MnCo2Ni [P4/mmm] by DFT (PBEsol) (remark: not the ground state; doubtful) => density of states within about 0.2 eV of the Fermi level 1.684 states/eV per atom, mean Fermi velocity 2.574 10⁵ m/s, shear modulus (Hill average) 150.5 GPa, Young's modulus (Hill average) 382.4 GPa, elastic constant C11 538.8 GPa, elastic constant C12 82.17 GPa
MgPtCuGa [F-43m] by r2SCAN meta-GGA => calculated band gap with spin-orbit coupling 0.00 eV
Cu5Pd3 [Cmmm, no. 65] by DFT-LDA => calculated band gap 0.0 eV
Sr3Ba3As2P4 [P-62m, no. 189], Ba vacancy (V_Ba) diffusion, ion charge: 2, path: the easiest by HSE06 on a learned potential's paths => migration barrier 1.13 eV
Ga2Se2S [Cc, no. 9] by r2SCAN meta-GGA (remark: signs depend on the cell's orientation) => electrons' part of the Pockels coefficient (r33) 2.23 pm/V, electrons' part of the Pockels coefficient (r13) -1.48 pm/V, electrons' part of the Pockels coefficient (r51) -1.41 pm/V, electrons' part of the Pockels coefficient (r42) -1.13 pm/V, electrons' part of the Pockels coefficient (r11) 0.66 pm/V, electrons' part of the Pockels coefficient (r53) 0.81 pm/V
VHfAlO6 [P21/m, no. 11] by r2SCAN meta-GGA => volume 11 Å³/atom
Bi2CdMgCs2 [P-4m2, no. 115] by r2SCAN+rVV10 => energy above hull 0.0 meV/atom, cohesive energy 2.18 eV/atom, density 6.04 g/cm³, formation energy with spin-orbit coupling -0.533 eV/atom
CdErCsTe3 [Cmcm, no. 63], point defect N_Te, 8f site at (0, 0.38, 0.54), most favorable growth conditions for the defect by r2SCAN+rVV10 with HSE06 band edges (remark: further charges may be stable) => formation energy with Fermi level at valence band top (charge +1) 2.39 eV, formation energy with Fermi level at valence band top (charge -1) 2.94 eV
VTiN2(100) slab [P4/mmm, no. 123], top layer half a plane of VN, then TiN by r2SCAN meta-GGA => work function 4.1 eV
GaV12As3 [Pmmm, no. 47] by r2SCAN meta-GGA => unscreened plasma energy of free electrons 2.70 eV, least unscreened plasma energy over polarisations 2.59 eV, lowest plasmon 20.94 eV, sunlight absorbed by an opaque piece 38 %, daylight through a 10 nm film 13 %, width of hyperbolic range 0.00 eV
Co7NiSi16 [Fm-3m] by r2SCAN meta-GGA => formation energy -0.4 eV/atom
Sc5Se7 [C2/m, no. 12] by r2SCAN meta-GGA => elastic constant (C44) 21.0 GPa, elastic constant (C55) 38.2 GPa, elastic constant (C66) 54.2 GPa, elastic constant (C15) -5.7 GPa, elastic constant (C25) -0.4 GPa, elastic constant (C35) 0.4 GPa